Simulation summary

At the DFT-r2SCAN level, YRuGeSi (P21/m) shows an energy above hull of 0.0 meV/atom, a cohesive energy of 5.62 eV/atom, a states at Fermi level of 0.33 per eV per atom, an unenhanced Sommerfeld coefficient of 3.12 mJ/(mol K²) and a density of 6.61 g/cm³.
At the DFT-r2SCAN level, ScMgIn2 (P4/mmm, #123) shows an energy above hull of 0.0 meV/atom, a cohesive energy of 3.07 eV/atom, a states at Fermi level of 0.31 per eV per atom, an unenhanced Sommerfeld coefficient of 2.96 mJ/(mol K²) and a density of 5.69 g/cm³.
At the DFT-r2SCAN level, HfZrMnFe (F-43m, #216) shows an energy above hull of 140 meV/atom, a cohesive energy of 5.02 eV/atom, a states at Fermi level of 1.05 per eV per atom, an unenhanced Sommerfeld coefficient of 9.92 mJ/(mol K²), a density of 9.01 g/cm³ and a formation energy with spin-orbit coupling of -0.036 eV/atom.
At the DFT-r2SCAN level, Ta3Si (Pnma, #62) shows an energy above hull of 96 meV/atom, a cohesive energy of 7.52 eV/atom, a states at Fermi level of 0.37 per eV per atom, an unenhanced Sommerfeld coefficient of 3.48 mJ/(mol K²), a density of 14.07 g/cm³ and a formation energy with spin-orbit coupling of -0.400 eV/atom. Measurements on Ta3Si (P42/n) find a formation enthalpy of -154 kJ/mol, or -0.399 eV/atom (298 K). Measurements on Ta3Si (PTi3 type, P42/n) find a density of 14.11 g/cm³.
At the DFT-r2SCAN level, TmFe2Ge2 (I4/mmm, #139) shows an energy above hull of 0.0 meV/atom, a states at Fermi level of 0.31 per eV per atom, an unenhanced Sommerfeld coefficient of 3.70 mJ/(mol K²), a density of 8.68 g/cm³ and a net moment without 4f moments of 5.26 μB per formula unit.
According to DFT-r2SCAN, Ba12Pd6In (Im-3, #204) has an energy above hull of 31 meV/atom, a cohesive energy of 3.16 eV/atom, a states at Fermi level of 0.66 per eV per atom, an unenhanced Sommerfeld coefficient of 29.8 mJ/(mol K²) and a density of 5.27 g/cm³.
At the DFT-r2SCAN level, Y3Ir2PdIn3 (P-62m, #189) shows an energy above hull of 0.0 meV/atom, a cohesive energy of 5.06 eV/atom, a states at Fermi level of 0.59 per eV per atom, an unenhanced Sommerfeld coefficient of 12.51 mJ/(mol K²), a density of 9.55 g/cm³ and a formation energy with spin-orbit coupling of -0.836 eV/atom.
According to r²SCAN+rVV10, K3Ce2HgS6 (C2/m, #12) has an energy above hull of 40 meV/atom, a cohesive energy of 4.20 eV/atom, a states at Fermi level of 0.89 per eV per atom, an unenhanced Sommerfeld coefficient of 25.3 mJ/(mol K²), a density of 4.10 g/cm³ and a formation energy with spin-orbit coupling of -1.643 eV/atom.
At the DFT-r2SCAN level, TiNbAs (Pmmn, #59) shows an energy above hull of 63 meV/atom, a cohesive energy of 5.41 eV/atom, a states at Fermi level of 0.58 per eV per atom, an unenhanced Sommerfeld coefficient of 4.08 mJ/(mol K²) and a density of 7.13 g/cm³.
According to DFT-r2SCAN, Sr2AgAu4Zn3 (P-4m2, #115) has an energy above hull of 32 meV/atom, a cohesive energy of 2.96 eV/atom, a states at Fermi level of 0.43 per eV per atom, an unenhanced Sommerfeld coefficient of 10.0 mJ/(mol K²), a density of 9.68 g/cm³ and a formation energy with spin-orbit coupling of -0.512 eV/atom.
According to DFT-r2SCAN, Ce2MgSi2 (P4/mbm, #127) has an energy above hull of 0.0 meV/atom, a cohesive energy of 4.47 eV/atom, a states at Fermi level of 0.64 per eV per atom, an unenhanced Sommerfeld coefficient of 7.55 mJ/(mol K²) and a density of 4.99 g/cm³.
According to DFT-r2SCAN, CaSc4Rh5 (P4/mmm) has an energy above hull of 0.0 meV/atom, a cohesive energy of 5.48 eV/atom, a states at Fermi level of 0.28 per eV per atom, an unenhanced Sommerfeld coefficient of 6.7 mJ/(mol K²) and a density of 7.12 g/cm³.
According to DFT-r2SCAN, Y4Rh7Sn6 (Im-3m) has an energy above hull of 0.0 meV/atom, a cohesive energy of 5.23 eV/atom, a states at Fermi level of 0.49 per eV per atom, an unenhanced Sommerfeld coefficient of 19.7 mJ/(mol K²), a density of 8.91 g/cm³ and a formation energy with spin-orbit coupling of -0.863 eV/atom.
At the DFT-r2SCAN level, NiPt2 (Pm) shows an energy above hull of 51 meV/atom, a cohesive energy of 5.41 eV/atom, a states at Fermi level of 0.95 per eV per atom, an unenhanced Sommerfeld coefficient of 6.72 mJ/(mol K²), a density of 17.74 g/cm³ and a formation energy with spin-orbit coupling of -0.065 eV/atom.
At the DFT-r2SCAN level, FeRh2Pt8 (C2/m) shows an energy above hull of 15 meV/atom, a cohesive energy of 5.67 eV/atom, a states at Fermi level of 1.02 per eV per atom, an unenhanced Sommerfeld coefficient of 26.4 mJ/(mol K²), a density of 18.55 g/cm³ and a formation energy with spin-orbit coupling of -0.117 eV/atom.
According to DFT-r2SCAN, Hf2TiNi3PdAs4 (Pm, #6) has an energy above hull of 33 meV/atom, a cohesive energy of 5.04 eV/atom, a states at Fermi level of 0.17 per eV per atom, an unenhanced Sommerfeld coefficient of 4.4 mJ/(mol K²), a density of 9.38 g/cm³ and a formation energy with spin-orbit coupling of -0.768 eV/atom.